1. film of ScNi2(111) on SnO2(100), fit 3: r2SCAN+rVV10 (remark: this method failed a lab check: work of separation) work of separation 4.15 J m⁻²
2. LaAuGe (lanthanum gold germanide) (No. 194): r²SCAN shear modulus of elasticity 43.3 GPa, elastic modulus (E) 112 GPa, Poisson ratio 0.29, mass density 9.41 g/cm³, bulk modulus of elasticity 84.6 GPa, universal anisotropy 0.27
3. Y2Ir2Cu intermetallic (No. 71), uniaxial strain ∥ [010]: -4.5%: r²SCAN lowest optical-branch frequency at the BZ center (negative for an imaginary mode) 83.21 1/cm
4. Cu2MnSn intermetallic (No. 225): r2SCAN with spin–orbit coupling Cu orbital moment for magnetization along the a axis 0.004 μ_B, Mn orbital moment for magnetization along the a axis 0.009 μ_B